Simulation summary

r2SCAN+rVV10 predicts that monoclinic HgAsBr (P2₁/m, #11) has a mean Bader charge on mercury atoms of 0.37 e, a mean Bader charge on arsenic atoms of 0.09 e and a mean Bader charge on bromine atoms of -0.46 e. r2SCAN gives hexagonal Y₃Zr₄ (P6₃/m, #176) an imaginary part of the dielectric constant due to interband transitions at 0.5 eV of 62, an imaginary part of the dielectric constant due to interband transitions at 0.75 eV of 49, an imaginary part of the dielectric constant due to interband transitions at 1 eV of 36, an imaginary part of the dielectric constant due to interband transitions at 1.25 eV of 32, an imaginary part of the dielectric constant due to interband transitions at 1.5 eV of 31 and an imaginary part of the dielectric constant due to interband transitions at 2 eV of 22. LDA gives Ag2AlBSe4 (I-4) (remark: doubtful: it includes the strain energy of another functional's geometry) a formation enthalpy of -0.30 eV/atom. r2SCAN+U predicts that monoclinic Ba₂CePuO₆ (P2₁/c, #14) has a μ_0M_s of 0.27 T. r2SCAN gives tetragonal CaSc₄In₅ (P4/mmm, #123) a 3d-projected local density of states at the Fermi level per eV per calcium atom of 0.37, a 3d-projected local density of states at the Fermi level per eV per scandium atom of 1.00, a 5s-projected local density of states at the Fermi level per eV per indium atom of 0.031 and a 5p-projected local density of states at the Fermi level per eV per indium atom of 0.18. PBEsol predicts that tetragonal ordered Ta₀.₅Nb₀.₅W₀.₅Mo₀.₅ (I4/mmm, #139) has a bulk elastic modulus of 249 GPa. r2SCAN+SOC gives KNaSO4 (P-3m1) a spin splitting of the valence band of 0.00 meV, a valence-band linear Rashba/Dresselhaus spin-splitting coefficient of 0.00 eV Å, a spin-orbit-induced spin splitting in the conduction band of 0.00 meV and a spin-splitting parameter α of the conduction band of 0.00 eV Å. HISS gives monoclinic MnAu₃In (P2₁/m, #11) a magnetic moment of 0.91 μB/atom.